Calculated properties

At the r²SCAN+D4 level, AuAg3Te2 in R32 shows a unit cell volume (hexagonal axes) of 514.9 Å³, a number of atoms in the cell of 18 and a volume per atom of 28.60 Å³.
At the r2SCAN level, B4PN3 in P-43m shows a unit cell volume of 58.71 Å³ and a number of formula units Z of 1.
According to r2SCAN, Nb18Ga11Sn in C2 has a unit cell volume (Z = 2) of 1020 Å³.
According to r2SCAN, HfCdSi2O7 in C2 has a unit cell volume (Z = 2) of 268.2 Å³.